Calculated properties

We ran DFT-r2SCAN on Ba3PaO6 (R-3) and found that its states at the Fermi level per eV per atom of its element (Ba 5d) is 0.090, its states at the Fermi level per eV per atom of its element (Pa 6d) is 0.004, its states at the Fermi level per eV per atom of its element (Pa 5f) is 0.26 and its states at the Fermi level per eV per atom of its element (O 2p) is 0.57.

When SrPd₂Au₄ (I4/mmm) is calculated with DFT-r2SCAN, the states at the Fermi level per eV per atom of its element (Sr 4d) is 0.30, the states at the Fermi level per eV per atom of its element (Pd 4d) is 0.42 and the states at the Fermi level per eV per atom of its element (Au 5d) is 0.084.

When W₄B₃ (C2/m) is calculated with DFT-r2SCAN, the states at the Fermi level per eV per atom of its element (W 5d) is 0.68 and the states at the Fermi level per eV per atom of its element (B 2p) is 0.10.

We ran r2SCAN+rVV10 on SrSb3Te6 (P21/m) and found that its states at the Fermi level per eV per atom of its element (Sr 4d) is 0.12, its states at the Fermi level per eV per atom of its element (Sb 5s) is 0.15, its states at the Fermi level per eV per atom of its element (Sb 5p) is 0.063, its states at the Fermi level per eV per atom of its element (Te 5s) is 0.005 and its states at the Fermi level per eV per atom of its element (Te 5p) is 0.46.

We ran DFT-r2SCAN on TbRu2Ge2 (I4/mmm) and found that its states at the Fermi level per eV per atom of its element (Tb 5d) is 0.51, its states at the Fermi level per eV per atom of its element (Ru 4d) is 0.57, its states at the Fermi level per eV per atom of its element (Ge 4s) is 0.028 and its states at the Fermi level per eV per atom of its element (Ge 4p) is 0.16.

We ran DFT-r2SCAN on VWIr2 (Cmmm) and found that its states at the Fermi level per eV per atom of its element (V 3d) is 1.14, its states at the Fermi level per eV per atom of its element (W 5d) is 0.63 and its states at the Fermi level per eV per atom of its element (Ir 5d) is 0.44.

When La₃AgAl₂ (P4/mmm) is calculated with DFT-r2SCAN, the states at the Fermi level per eV per atom of its element (La 5d) is 0.67, the states at the Fermi level per eV per atom of its element (La 4f) is 0.081, the states at the Fermi level per eV per atom of its element (Ag 4d) is 0.044 and the states at the Fermi level per eV per atom of its element (Al 3p) is 0.32.

When VPd₁₂Cu₃ (P4/mmm) is calculated with DFT-r2SCAN, the states at the Fermi level per eV per atom of its element (V 3d) is 1.30, the states at the Fermi level per eV per atom of its element (Pd 4d) is 1.06 and the states at the Fermi level per eV per atom of its element (Cu 3d) is 0.16.

When Sc₃Pd₁₂Zn (P4/mmm) is calculated with DFT-r2SCAN, the states at the Fermi level per eV per atom of its element (Sc 3d) is 0.40, the states at the Fermi level per eV per atom of its element (Pd 4d) is 0.66 and the states at the Fermi level per eV per atom of its element (Zn 3d) is 0.014.

When La₆SbP₂Se₃ (C2/m) is calculated with r2SCAN+rVV10, the states at the Fermi level per eV per atom of its element (La 5d) is 0.58, the states at the Fermi level per eV per atom of its element (La 4f) is 0.095, the states at the Fermi level per eV per atom of its element (Sb 5s) is 0.002, the states at the Fermi level per eV per atom of its element (Sb 5p) is 0.10, the states at the Fermi level per eV per atom of its element (P 3p) is 0.050 and the states at the Fermi level per eV per atom of its element (Se 4p) is 0.058.

We ran DFT-r2SCAN on La₃Rh₃Ga₈ (C2/m) and found that its states at the Fermi level per eV per atom of its element (La 5d) is 0.39, its states at the Fermi level per eV per atom of its element (La 4f) is 0.069, its states at the Fermi level per eV per atom of its element (Rh 4d) is 0.33, its states at the Fermi level per eV per atom of its element (Ga 4s) is 0.032 and its states at the Fermi level per eV per atom of its element (Ga 4p) is 0.22.

We ran DFT-r2SCAN on CaRhGe₃ (I4mm) and found that its states at the Fermi level per eV per atom of its element (Ca 3d) is 0.20, its states at the Fermi level per eV per atom of its element (Rh 4d) is 0.36, its states at the Fermi level per eV per atom of its element (Ge 4s) is 0.051 and its states at the Fermi level per eV per atom of its element (Ge 4p) is 0.27.